First-principles data

In2PSb (R3m); DFT (r2SCAN); unit cell volume (hexagonal axes, 24 atoms) 727.9 Å³; volume per atom 30.33 Å³
HgZnSeTe (R3m); DFT (r2SCAN); unit cell volume (hexagonal axes, 12 atoms) 347.6 Å³
Sr-Mg-Ni compound SrMg11Ni (C2/m); DFT (r2SCAN); unit cell volume 599.3 Å³; number of atoms in the cell 26; volume per atom 23.05 Å³
copper tantalum sulfide CuTaS3 (Pnma); SevenNet-0 (machine-learned potential); unit cell volume (20 atoms) 404.1 Å³; volume per atom 20.21 Å³
Pd7Cd (Fm-3m); PET-MAD-S 1.6 (machine-learned potential); unit cell volume 490.7 Å³; number of atoms in the cell 32
Mg4Pd (I41/a); DFT (r2SCAN); unit cell volume (20 atoms) 416.2 Å³
In5SnSb3Te (P1); r2SCAN+rVV10; unit cell volume (Z = 1) 351.5 Å³
tin fluoride SnF2 (P4/nmm); HISS; unit cell volume 89.61 Å³; number of atoms in the cell 6
potassium rubidium phosphide KRb2P (Fm-3m); PET-OMat-S+D3(BJ) (machine-learned potential); unit cell volume 538.8 Å³; number of atoms in the cell 16
indium tin arsenide InSn3As (Pmn2_1); r2SCAN+rVV10; unit cell volume (Z = 8) 1287 Å³
AuAg (Pm-3m); DFT (PBE); unit cell volume (2 atoms) 35.96 Å³; volume per atom 17.98 Å³
Mg-Hf compound MgHf3 (Pm-3m); DFT (r2SCAN); unit cell volume 86.52 Å³; number of atoms in the cell 4
ThNI (R-3m); r2SCAN+rVV10; unit cell volume (hexagonal axes, Z = 6) 474.5 Å³
InGa3Se3S (P3m1); PET-MAD-S 1.6+D3(BJ) (machine-learned potential); unit cell volume 197.5 Å³; number of formula units Z 1
hafnium titanium nitride HfTiN2 (P-6m2); DFT (PBE); unit cell volume 42.76 Å³; number of atoms in the cell 4
strontium tungsten nitride SrWN3 (P1); DFT (r2SCAN); unit cell volume 143.6 Å³; number of formula units Z 2
AlB2N2P (P3m1); DFT (PBE); unit cell volume (6 atoms) 58.07 Å³; volume per atom 9.678 Å³
AuZn2Ga (P4/mmm); r2SCAN+SOC; unit cell volume 63.47 Å³; number of atoms in the cell 4
TaSi3CGe3 (R3m); hybrid DFT (HSE06); unit cell volume (hexagonal axes, 24 atoms) 454.1 Å³
SrFeGaO4 (Pnma); PBE+U; unit cell volume (28 atoms) 324.8 Å³; volume per atom 11.60 Å³
Cu2CdSnTe2S2 (Fmm2); DFT (r2SCAN); unit cell volume 814.9 Å³; number of formula units Z 4
K2SrLa3Ca6 (I4mm); hybrid DFT (HSE06); unit cell volume 1157 Å³; number of formula units Z 2
manganese tin fluoride MnSnF6 (Fm-3m); PET-OMat-S (machine-learned potential) (remark: not the ground state); unit cell volume 562.4 Å³; number of atoms in the cell 32
silver calcium bromide Ag2CaBr4 (C2/m); GFN1-xTB (tight binding); unit cell volume (14 atoms) 408.1 Å³